formula, space group, method, result
Cs2LiIrC6N6, "Fm-3m, #225", LDA, volume of the conventional unit cell 1146 Å³; number of formula units Z 4
HfVNi2Ge4, "P4mm, #99", PET-OMat-S (machine-learned potential), unit cell volume (Z = 1) 118.9 Å³
Ag4Ni5, "I4/mmm, #139", EAM (force field), unit cell volume (18 atoms) 251.8 Å³; volume per atom 13.99 Å³
SrSn2Cl6, "P2_12_12_1, #19", r2SCAN+rVV10, volume of the conventional unit cell 926.3 Å³; number of atoms in the cell 36
Rb3CmV2O8, P-3m1, r²SCAN, conventional cell volume (14 atoms) 252.3 Å³
Ag4NiTeO6, "P-1, #2", r2SCAN+U, unit-cell volume 331.2 Å³; number of atoms in the cell 24
CaMg5As4, "P-3m1, #164", mBEEF, unit cell volume (10 atoms) 221.5 Å³
grossite (CaAl4O7), -, GGA-PBEsol, cell volume 596.9 Å³; number of atoms in the cell 48
TaSi, P-6m2, TM, unit cell volume 31.30 Å³; number of formula units Z 1; volume per atom 15.65 Å³
NaInTe2, "I4/mcm, #140", r²SCAN, unit cell volume (Z = 4) 508.2 Å³
Lu2ReC2, "Pnma, #62", r²SCAN, conventional cell volume 307.2 Å³; number of formula units Z 4
TiZr3Cu2, "P4mm, #99", PET-MAD-S 1.6 (machine-learned potential), cell volume 109.4 Å³; number of formula units Z 1
Na2Cu2PuSe4, "C2/m, #12", r²SCAN, cell volume (Z = 2) 402.1 Å³
Ca2LaGaN, "P4/mmm, #123", rev-vdW-DF2, unit cell volume (Z = 1) 120.0 Å³; volume per atom 24.00 Å³
LuZrN2, P4/nmm, r²SCAN, volume of the conventional unit cell 101.1 Å³; number of atoms in the cell 8; volume per atom 12.64 Å³
Sr2PbRuO6, "P4/mmm, #123", SevenNet-0 (machine-learned potential), cell volume V 145.8 Å³; number of formula units Z 1
Cs3H2F, "P-3m1, #164", PET-MAD-S 1.6 (machine-learned potential), unit-cell volume 180.9 Å³; number of formula units Z 1
CsAuO2, "I-42d, #122", r²SCAN, volume of the unit cell 848.6 Å³; number of atoms in the cell 32
MgLaScO4, Aem2, MACE-MPA-0 (machine-learned potential), unit cell volume (Z = 4) 367.3 Å³
VSe2, P63/mmc, r2SCAN+rVV10, conventional cell volume (12 atoms) 246.2 Å³
Sn2SSe, "R3m, #160", optPBE-vdW, unit cell volume (hexagonal axes) 349.2 Å³; number of formula units Z 3
SnGe2Se6, "C2/c, #15", r²SCAN, unit cell volume 1050 Å³; number of atoms in the cell 36
Hf3ZrN2, Amm2, MACE-MPA-0 (machine-learned potential), volume of the unit cell 188.2 Å³; number of atoms in the cell 12
Ge2Si3, "R3m, #160", GFN1-xTB (tight binding), volume of the unit cell (hexagonal axes) 686.6 Å³; number of formula units Z 6; volume per atom 22.89 Å³